ErAgSn [P6₃mc, no. 186], electron transport by r2SCAN + spin-orbit coupling (remark: The undoped crystal's own electrons and holes change the coefficient by 10 μV/K or more up to 10²¹ per cm³ at 300 K, up to 10²¹ at 600 K and up to 10²¹ at 900 K, and the second set's often at heavier doping and lower temperature too. Those values hang on the overlap, and on giving electrons and holes the same relaxation time. r2SCAN can close a real gap. In the DFT code and without spin-orbit coupling, HSE06 gives these bands no gap) -> thermopower S with 1e+18 carriers/cm³ at 300 K -14 μV K⁻¹, thermopower S with 1e+19 carriers/cm³ at 300 K -14 μV K⁻¹, thermopower S with 1e+20 carriers/cm³ at 300 K -13 μV K⁻¹, thermopower S with 1e+21 carriers/cm³ at 300 K -13 μV K⁻¹
SiSeS [P2₁/c, no. 14], electron transport by HSE06 + spin-orbit coupling -> thermopower S with 1e+18 carriers/cm³ at 300 K -623 μV K⁻¹, thermopower S with 1e+19 carriers/cm³ at 300 K -426 μV K⁻¹, thermopower S with 1e+20 carriers/cm³ at 300 K -233 μV K⁻¹, thermopower S with 1e+21 carriers/cm³ at 300 K -71 μV K⁻¹
Bi(SO₃)F [P2₁/m, no. 11], hole transport by HSE06 + spin-orbit coupling -> thermopower S with 1e+18 carriers/cm³ at 300 K 652 μV K⁻¹, thermopower S with 1e+19 carriers/cm³ at 300 K 454 μV K⁻¹, thermopower S with 1e+20 carriers/cm³ at 300 K 260 μV K⁻¹, thermopower S with 1e+21 carriers/cm³ at 300 K 90 μV K⁻¹
potassium tetrafluoroscandate (KScF₄) [C2/m, no. 12], hole transport by HSE06 + spin-orbit coupling (remark: The holes are so heavy that they may hop rather than move in bands, which the calculation assumes) -> thermopower S with 1e+18 carriers/cm³ at 300 K 812 μV K⁻¹, thermopower S with 1e+19 carriers/cm³ at 300 K 614 μV K⁻¹, thermopower S with 1e+20 carriers/cm³ at 300 K 415 μV K⁻¹, thermopower S with 1e+21 carriers/cm³ at 300 K 215 μV K⁻¹